Within BLYP, KYbSiS₄ in P2₁ is found to have a volume of the conventional unit cell (Z = 2) of 385.1 Å³ and a volume per atom of 27.51 Å³.